DFT results

When Co2NiCu2 [R-3m] is calculated with GGA-PBEsol, the unit cell volume (hexagonal axes, Z = 3) is 161.4 Å³.
We ran GGA-PBEsol on SMoO6 [P4/n] and found that its unit cell volume (16 atoms) is 197.2 Å³.
When CoO [R3m] is calculated with TM, the cell volume (hexagonal axes) is 67.98 Å³ and the number of atoms in the cell is 6.
We ran GGA-PBEsol on ThAsS [P4/nmm] and found that its unit cell volume (Z = 2) is 130.0 Å³ and its volume per atom is 21.66 Å³.
When WCo3In2 [P4/mmm] is calculated with PET-OMat-S (machine-learned potential), the volume of the unit cell (6 atoms) is 87.45 Å³.
We ran PBE+D3 on delta-Ni2Si and found that its unit-cell volume (12 atoms) is 127.6 Å³ and its volume per atom is 10.63 Å³.
When YScZr6Cu4 [I4mm] is calculated with r²SCAN+D3(BJ), the unit cell volume is 467.5 Å³ and the number of formula units Z is 2.
We ran PBE+D3(BJ) on Al4Te2SeS [P3m1] and found that its volume of the conventional unit cell is 212.8 Å³ and its number of formula units Z is 1.
When GeSi5 [C2/m] is calculated with MACE-MPA-0 (machine-learned potential), the cell volume V is 500.4 Å³ and the number of formula units Z is 4.
We ran r²SCAN+rVV10 on Hf23N24 [R-3m] and found that its unit cell volume (hexagonal axes) is 1651 Å³ and its number of atoms in the cell is 141.
When SrCuZn3 [Cmcm] is calculated with r²SCAN, the cell volume V is 388.2 Å³ and the number of atoms in the cell is 20.
We ran GGA-PBE on ErSmMn3Co14 [R3m] and found that its unit-cell volume (hexagonal axes) is 748.4 Å³ and its number of formula units Z is 3.
When MnPt2B [C2/m] is calculated with GGA-PBE, the unit cell volume (Z = 4) is 213.0 Å³.
When Pb4SeS2Te [Pmmm] is calculated with BEEF-vdW, the unit cell volume is 247.2 Å³ and the number of formula units Z is 1.
We ran r²SCAN+rVV10 on Hg5Se4S [P3m1] and found that its conventional cell volume (20 atoms) is 566.4 Å³ and its volume per atom is 28.32 Å³.
We ran optB86b-vdW on CsCl-type LaAg and found that its cell volume V (2 atoms) is 54.04 Å³.